Calculated properties

With r2SCAN+rVV10, we obtain for cubic MnSe (100) grown on tetragonal InGaP2 (001) [zincblende (100)] a work of separation of 1.18 J/m², a shortest distance across of 2.54 Å and an interface dipole of -0.49 eV.
Calculations on TiGeF6 [Fm-3m] with HSE06 yield an electronic permittivity of 2.59, a refractive index of 1.61, a birefringence of 0.000, a reflectance below the gap of 0.055 and an electronic polarisability of 11.4 Å³ per formula unit.